First-principles data

Q: What does r²SCAN give for In2Mg6Ca (No. 123)?
A: The CIELAB lightness L* is 90, the a* value is 2, the CIE 1976 b* coordinate is 0.00 and the chroma C* is 2.

Q: What does r²SCAN give for Sn2Pt3Ge2 (No. 12)?
A: The CIELAB lightness L* is 79, the a* value is 1, the CIE 1976 b* coordinate is 2 and the chroma C* is 2.

Q: What does r²SCAN give for AlFeHf (No. 74)?
A: The CIELAB lightness L* is 78, the a* value is 1, the CIE 1976 b* coordinate is 2 and the chroma C* is 2.

Task: estimate the r²SCAN result for Pd4Cu3O12 (No. 204).
Answer: CIELAB lightness L* 68, a* value 2, CIE 1976 b* coordinate -7 and chroma C* 7